## Pt2MnZr (space group #47), +0.5% isotropic strain within the (001) plane
DFT-PBEsol results
remark: not the ground state
longest Zr bond length in the first coordination shell: 2.820 Å
lattice strain perpendicular to the (001) planes: -0.460 %

## TiZrHf4S2Se10 (space group #1), +2% isotropic strain within the (001) plane
r²SCAN+D3(BJ) results
longest Zr bond length in the first coordination shell: 2.704 Å
lattice strain perpendicular to the (001) planes: -0.903 %